Simulation summary

Crystal, Symmetry, System, Functional, Remark, Result, experiment
Zr2ZnN, "P63/mmc, #194", -, r²SCAN, -, wavelength (dip in reflectance) 560 nm; reflectance (dip in reflectance) 47 %, -
Ba3Sb2O6, P-1, -, r²SCAN, -, shear modulus 20.4 GPa; Young's modulus 53.1 GPa; Poisson ratio 0.30; density 5.57 g/cm³; hydrostatic bulk modulus 43.6 GPa; universal anisotropy index 1.1, -
BiRuSe, P21/c, electrons, r2SCAN + spin-orbit coupling, "The undoped crystal's own electrons and holes change the coefficient by 10 μV/K or more up to 10¹⁹ per cm³ at 600 K and up to 10²⁰ at 900 K, and the second set's often at heavier doping and lower temperature too. Those values hang on the gap, and on giving electrons and holes the same relaxation time. r2SCAN usually makes a gap too narrow. HSE06 gives these bands a gap of 0.80 eV", highest power factor over relaxation time (300 K) 11 ×10¹⁰ W/(m K² s); highest power factor over relaxation time (600 K) 32 ×10¹⁰ W/(m K² s); highest power factor over relaxation time (900 K) 48 ×10¹⁰ W/(m K² s), -
V2Fe3NiZn6, I4mm, -, GGA-PBEsol, doubtful, net moment 0.62 μB per atom, -
α-AgGaO2, R-3m, interstitial Ag, r2SCAN with HSE06 band edges, -, transition level above valence band (+1/0) 1.98 eV; transition level below conduction band (+1/0) 0.04 eV, -
ZrCoSi2, "R-3m, #166", -, AM05, doubtful: it includes the strain energy of another functional's geometry, energy of formation -0.85 eV per atom, -
Pt2Ag5H4, "P4/mmm, #123", (001) surface plane, r2SCAN+D4, -, surface energy 0.22 J/m², -
Na2Se2O7, "P-1, #2", at 300 K, r²SCAN, -, frequency below which heat is carried (50%) 40 cm-1, -
VSnAs2, "C2/m, #12", -, r2SCAN+rVV10, -, density 6.98 g/cm³; energy above competing phases 81 meV/atom; cohesive energy 3.93 eV/atom; states at Fermi level 0.25 per eV per atom, -
Fe4Ni5Pt, Amm2, -, PET-OMat-S (machine-learned potential), -, lowest optical phonon at the zone centre (negative if imaginary) 100.8 cm⁻¹, -
ScNiP, "Pnma, #62", -, r²SCAN, -, nearest neighbours (Ni–P) 2.32 Å; nearest neighbours (Sc–P) 2.64 Å, -
MgFePdPt, "Pmmm, #47", -, TM, -, density of states within about 0.4 eV of the Fermi level 0.575 states/eV per atom; spin polarisation near the Fermi level -56.16 %; largest spin moment on one atom 3.164 μB, -
Lu4MgAl6O16, C2/m, -, r²SCAN, -, volume 12.1 Å³ per atom, -
Mn2NiZnN, "P4/mmm, #123", -, r²SCAN, -, field gradient Vzz (Mn) -8.87 ×10²¹ V/m²; field gradient's asymmetry (Mn) 0.08; quadrupole coupling size (Mn) 70.7 MHz; highest NQR line (Mn) 21.2 MHz; field gradient Vzz (Ni) -0.37 ×10²¹ V/m²; field gradient's asymmetry (Ni) 0.65, -
lanthanum disilicate, "P21/c, #14", -, r²SCAN, -, "electrons per atom (filled shells, La 5d) 1.1; band centre from the valence band top (filled shells, La 5d) -2.51 eV; electrons per atom (filled shells, La 4f) 0.2; band centre from the valence band top (filled shells, La 4f) -1.48 eV; electrons per atom (filled shells, Si 3p) 0.9; band centre from the valence band top (filled shells, Si 3p) -3.65 eV", -
hexagonal La2O3, P-3m1, "(10-11) surface, 11.8 Å film", r²SCAN, -, surface electron affinity 0.82 eV, La2O3 (P-3m1): surface electron affinity = 1.9 eV